barium triselenide (BaSe3) (P-421m, tetragonal), self-localized hole; r²SCAN+rVV10 (remark: no self-trapped carrier was found); self-trapping energy: 0.00 eV